DFT results

Ti6Ga2N [P-3m1], double counting: fixed, bands: r2scan, kelvin: 600; r2SCAN+DMFT at 600 K with a fixed double counting; spectral weight on magnetic ions normalised to the total at the poorer edge of the DMFT energy gap, assigned 0 if there is no gap or a broad band sets it 0.00 %; electronic heat capacity coefficient by DMFT 25.02 mJ/(mol K²)
Sr3ScV2O9 [P-3m1]; r2SCAN+U; energy above hull (E_hull) 50 meV per atom; DOS(EF) 0.17 per eV per atom; Sommerfeld constant without mass enhancement 6.1 mJ/(mol K²); density 5.14 g cm⁻³
B11 TiAg [P4/nmm], +2.4% uniaxial strain along [110], other dimensions held; PBEsol+DMFT; Sommerfeld parameter γ 1.782 mJ/(mol K²)
a-Ge0.07Sb0.23Se0.2S0.5; r2SCAN+rVV10 (remark: a learned potential made the glass); S_vib at T = 300 K 4.47 k_B per atom; ZPVE 33.0 meV per atom
CaMgGa3 [Cmcm]; r2SCAN meta-GGA; energy above hull (E_hull) 28 meV per atom; atomization energy per atom 2.87 eV/atom; DOS(EF) 0.38 per eV per atom; Sommerfeld constant without mass enhancement 4.45 mJ/(mol K²); density 4.20 g cm⁻³
Sr2MnReO6 double perovskite; r2SCAN meta-GGA; energy above hull (E_hull) 0.0 meV per atom; atomization energy per atom 5.64 eV/atom; DOS(EF) 0.20 per eV per atom; Sommerfeld constant without mass enhancement 4.8 mJ/(mol K²); density 6.78 g cm⁻³; formation energy with SOC -2.499 eV/atom
IrNiSe4 [C2/m], ultrathin sheet, 3 layers; PBEsol+DMFT; Sommerfeld parameter γ 8.052 mJ/(mol K²)
ThScCBi [P4/nmm]; r2SCAN meta-GGA; energy above hull (E_hull) 40 meV per atom; atomization energy per atom 5.65 eV/atom; DOS(EF) 0.25 per eV per atom; Sommerfeld constant without mass enhancement 2.40 mJ/(mol K²); density 8.53 g cm⁻³; formation energy with SOC -0.677 eV/atom
Rh2PdZn4 [I4/mmm]; r2SCAN meta-GGA; energy above hull (E_hull) 32 meV per atom; atomization energy per atom 3.45 eV/atom; DOS(EF) 0.15 per eV per atom; Sommerfeld constant without mass enhancement 2.38 mJ/(mol K²); density 9.16 g cm⁻³
Sr2Cu4Ga3Al [P-4m2]; r2SCAN meta-GGA; energy above hull (E_hull) 71 meV per atom; atomization energy per atom 3.43 eV/atom; DOS(EF) 0.48 per eV per atom; Sommerfeld constant without mass enhancement 11.2 mJ/(mol K²); density 5.88 g cm⁻³
Zr4Cr2Ge5 [Ibam]; r2SCAN meta-GGA; energy above hull (E_hull) 41 meV per atom; atomization energy per atom 5.08 eV/atom; DOS(EF) 0.49 per eV per atom; Sommerfeld constant without mass enhancement 12.6 mJ/(mol K²); density 7.11 g cm⁻³
Sc3N2 [R-3m]; r2SCAN, harmonic; upper-to-lower edge frequency ratio of the lowest phonon band gap (r2SCAN, 1 if no gap) 1.07; phonon zero-point energy computed with the r2SCAN functional 62.9 meV per atom; S_vib(298 K, r2SCAN) 88.0 J/(mol K)
Cu10Sn3 with Co on 4 of 20 Cu sites and Bi on 1 of 6 Sn sites; r2SCAN meta-GGA (remark: it fails the test of stability); ΔV/V on formation from the elements -9.53 %; formation energy 0.0939 eV/atom; energy above the convex hull of competing phases 0.1138 eV/atom
FeCrF6 [R-3]; r2SCAN+U; constant-volume heat capacity at 50 K 21.6 J/(mol K); constant-volume heat capacity at 100 K 68.8 J/(mol K); constant-volume heat capacity at 200 K 132.0 J/(mol K); constant-volume heat capacity at 298 K 161.6 J/(mol K); constant-volume heat capacity at 600 K 188.0 J/(mol K); constant-volume heat capacity at 1000 K 195.2 J/(mol K)
a-Al0.68Hf0.2Nb0.12O1.72; r2SCAN+rVV10 (remark: a learned potential made the glass); S_vib at T = 300 K 1.84 k_B per atom; ZPVE 83.3 meV per atom
VCrB2 [Amm2]; r2SCAN meta-GGA; energy above hull (E_hull) 1 meV per atom; atomization energy per atom 5.80 eV/atom; DOS(EF) 0.55 per eV per atom; Sommerfeld constant without mass enhancement 5.16 mJ/(mol K²); density 6.03 g cm⁻³